Mg3CdTe4 (No. 215) was studied in r2SCAN+rVV10 shifted to the HSE06 gap, where its onset of direct absorption at 10 per μm equals 3.52 eV, its direct absorption at 589 nm equals 0.00 per μm and its efficiency of an ideal solar cell 0.5 μm thick by direct absorption equals 7.1 %.

Within r2SCAN shifted to the HSE06 gap, Li4BaCu3F12 (No. 204) is found to have an onset of direct absorption at 10 per μm of 7.84 eV, a direct absorption at 589 nm of 0.00 per μm and an efficiency of an ideal solar cell 0.5 μm thick by direct absorption of 0.0 %.

Ca2N2At (C2/c) was studied in r2SCAN shifted to the HSE06 gap, where its onset of direct absorption at 10 per μm equals 1.46 eV and its efficiency of an ideal solar cell 0.5 μm thick by direct absorption equals 24.0 %.

Sr2GdPaO6 (Fm-3m) was studied in r2SCAN shifted to the HSE06 gap, where its onset of direct absorption at 10 per μm equals 6.03 eV, its direct absorption at 589 nm equals 0.00 per μm and its efficiency of an ideal solar cell 0.5 μm thick by direct absorption equals 0.0 %.

Zn4B6O12S (No. 217) was studied in r2SCAN shifted to the HSE06 gap, where its onset of direct absorption at 10 per μm equals 7.05 eV, its direct absorption at 589 nm equals 0.00 per μm and its efficiency of an ideal solar cell 0.5 μm thick by direct absorption equals 0.0 %.